DFT results

r2SCAN+rVV10 predicts that Ga$_2$Se$_2$S [No. 109] (at T = 600 K) has a frequency below which heat is carried in 100 nm grains (50%) of 35 cm-1 and a frequency below which heat is carried in 100 nm grains (90%) of 150 cm-1. r2SCAN+rVV10 predicts that CrMo$_2$Se$_2$S$_4$ [No. 160] (at T = 300 K) has a frequency below which heat is carried in 100 nm grains (50%) of 115 cm-1 and a frequency below which heat is carried in 100 nm grains (90%) of 174 cm-1. DFT (r2SCAN) gives Pt$_5$Se$_4$ [No. 14] (at T = 300 K) a frequency below which heat is carried in 100 nm grains (50%) of 60 cm-1 and a frequency below which heat is carried in 100 nm grains (90%) of 119 cm-1. r2SCAN+rVV10 predicts that Sr$_4$SbAsO [No. 107] (at T = 300 K) has a frequency below which heat is carried in 100 nm grains (50%) of 67 cm-1 and a frequency below which heat is carried in 100 nm grains (90%) of 223 cm-1. r2SCAN+rVV10 predicts that TiSb$_3$S$_8$ [No. 166] (at T = 600 K) has a frequency below which heat is carried in 100 nm grains (50%) of 44 cm-1 and a frequency below which heat is carried in 100 nm grains (90%) of 137 cm-1. r2SCAN+rVV10 gives Mg$_2$ZnBi$_2$ [No. 72] (at T = 300 K) a frequency below which heat is carried in 100 nm grains (50%) of 29 cm-1 and a frequency below which heat is carried in 100 nm grains (90%) of 61 cm-1. DFT (r2SCAN) predicts that Ca3P4 [Fdd2] (at 600 K) has a frequency below which heat is carried in 100 nm grains (50%) of 70 cm-1 and a frequency below which heat is carried in 100 nm grains (90%) of 144 cm-1. DFT (r2SCAN) predicts that Sm(OH)2Cl [Pnma] (at 300 K) has a frequency below which heat is carried in 100 nm grains (50%) of 75 cm-1.